DFT results

compound; space group; system; theory; result
tetragonal Mg2TiO4; P4_122, no. 91; substitutional Li impurity at the Mg site, 4c site (0.25, 0.25, 0.38); r²SCAN with HSE06 band edges; "N_unpaired (q = +1) 0.00; N_unpaired (q = 0) 1; N_unpaired (q = -1) 0.00"
Zr6Ni16Ge7; Fm-3m; (110) surface, no spin; r2SCAN meta-GGA; surface energy σ 2.01 J/m2
monoclinic Mg5CdS6; C2/m, no. 12; electrons; r²SCAN + spin-orbit coupling; "highest power factor normalised by the relaxation time at 300 K 7.8 ×10¹⁰ W/(m K² s); highest power factor normalised by the relaxation time at 600 K 21 ×10¹⁰ W/(m K² s); highest power factor normalised by the relaxation time at 900 K 35 ×10¹⁰ W/(m K² s)"
triclinic NaAu(IO3)4; P1, no. 1; electrons; HSE06 + spin-orbit coupling; "600 K Seebeck coefficient when doped to 1e+18 carriers per cubic centimeter -754 μV/K; 600 K Seebeck coefficient when doped to 1e+19 carriers per cubic centimeter -555 μV/K; 600 K Seebeck coefficient when doped to 1e+20 carriers per cubic centimeter -356 μV/K; 600 K Seebeck coefficient when doped to 1e+21 carriers per cubic centimeter -152 μV/K"
rhombohedral SrMgSSe; R3m, no. 160; -; vdW-DF-cx; calculated lowest direct bandgap 2.667 eV
monoclinic SrAlSiN3; Cc, no. 9; -; r2SCAN meta-GGA; ΔHf -1.47 eV atom⁻¹
monoclinic TiGe2O6; C2/c, no. 15; (1 0 0) slab, top layer a half layer of O, then Ge, a half layer of O and O, from the bulk band edges; HSE06 hybrid DFT; E_vac − E_VBM 9.22 eV
orthorhombic Ba3Pd2Sb3; Cmcm, no. 63; -; r²SCAN+rVV10; "palladium electric field gradient (Vzz) 3.91 ×10²¹ V/m²; (Vxx − Vyy)/Vzz at the Pd site 0.76; Pd quadrupolar coupling constant CQ (absolute value) 62.4 MHz; highest nuclear quadrupole resonance frequency of palladium 17.2 MHz"
SnGeTeSe; R3m; -; r²SCAN+rVV10; "modulus of elasticity in shear 24 GPa; modulus of elasticity 59 GPa"
orthorhombic MnGaSe3; Pnma, no. 62; (1 0 0) slab, top layer Se, then Se and Mn; r2SCAN meta-GGA; Mn magnetic moment (topmost sites, within atomic spheres) 4.03 μ_B
cubic YbTe; Fm-3m, no. 225; -; vdW-DF3-opt2; ΔHf -1.55 eV atom⁻¹
3R-CuInO2; -; ε = -1.5% along [1-100], all other strain components zero; HSE06 hybrid DFT; calculated bandgap 1.74 eV